First-principles data

Hf4Co2IrCu [R-3m] by r²SCAN => Hf 5d orbital occupancy per atom 3.1, Hf 5d-band center vs. E_F (occupied states) -2.74 eV, Co 3d orbital occupancy per atom 7.7, Co 3d-band center vs. E_F (occupied states) -2.48 eV, Ir 5d orbital occupancy per atom 7.9, Ir 5d-band center vs. E_F (occupied states) -3.79 eV
Au2O2(SO4) [Pc] by r²SCAN => Au 5d orbital occupancy per atom 8.8, normalized first moment of the occupied Au 5d projected density of states about the VBM -3.90 eV, S 3p orbital occupancy per atom 1.2, normalized first moment of the occupied S 3p projected density of states about the VBM -7.91 eV, O 2p orbital occupancy per atom 4.8, normalized first moment of the occupied O 2p projected density of states about the VBM -4.15 eV